Calculated properties

1. Mn4NiO5 (R-3m), element: O: harmonic phonons (r²SCAN+U, with PBEsol+U's Born charges) ω_upper/ω_lower of the lowest-lying phonon gap (r2SCAN+U, 1 if none) 1, zero-point energy (r2SCAN+U) 51.8 meV/atom, vibrational entropy at 298 K (r2SCAN+U) 220 J/(mol K), phonon heat capacity at 298 K in the harmonic approximation (r2SCAN+U) 212 J/(mol K), oxygen phonon band centre calculated with r2SCAN+U 362 cm⁻¹, average force constant of oxygen (r²SCAN+U) 132 N/m
2. Rb2NiO2 (I4/mmm): harmonic phonons (r²SCAN+U, with PBEsol+U's Born charges) ω_upper/ω_lower of the lowest-lying phonon gap (r2SCAN+U, 1 if none) 1.07, zero-point energy (r2SCAN+U) 39.0 meV/atom, vibrational entropy at 298 K (r2SCAN+U) 183.0 J/(mol K), phonon heat capacity at 298 K in the harmonic approximation (r2SCAN+U) 110.0 J/(mol K)